PtCo2Te4 (#227) was studied in r²SCAN, where its Te quadrupolar asymmetry parameter ηQ equals 0.00.
Within r²SCAN, Ga2ZnAu2 (#164) is found to have a Fermi-level DOS projected onto Au 5d orbitals (per eV per Au atom) of 0.074, a Fermi-level DOS projected onto Zn 3d orbitals (per eV per Zn atom) of 0.004, a Fermi-level DOS projected onto Ga 4s orbitals (per eV per Ga atom) of 0.11 and a Fermi-level DOS projected onto Ga 4p orbitals (per eV per Ga atom) of 0.25.